DFT results

| Compound | Symmetry | Theory | Remark | Result |
|---|---|---|---|---|
| TlZn2IrSe4 | No. 164 | HSE06 | - | net magnetic moment 0.00 μB per formula unit |
| LiAgRe2O8 | I-4 | r²SCAN | - | magnetic moment 0.00 μB/formula unit |
| AsClF4 | No. 59 | rev-vdW-DF2 | - | net magnetic moment 0.00 μB per formula unit |
| Mn2SbAs | No. 187 | r²SCAN | - | total spin moment per formula unit 6.43 μB |
| MgGeBr4 | No. 166 | rev-vdW-DF2 | - | net moment 0.00 μB/formula unit |
| Ti2VTeSe4 | No. 2 | r2SCAN+rVV10 | the magnetic order is undecided | magnetic moment 2.98 μB/formula unit |
| B1 AlN | - | r2SCANh | - | net magnetic moment 0.00 μB per formula unit |
| Ca(SCN)2 | No. 15 | r2SCAN+rVV10 | - | magnetic moment 0.00 μB/formula unit |
| Hf3AlN | Cmcm | r2SCAN+rVV10 | - | magnetic moment 0.00 μB per formula unit |
| BeP2 | No. 14 | r²SCAN | - | net moment 0.00 μB/formula unit |
| BaIrO3 | No. 221 | PBE | - | net magnetic moment 0.00 μB/formula unit |
| trirutile Ta2VO6 | - | HISS | not the ground state | total spin moment 3.00 μB per formula unit |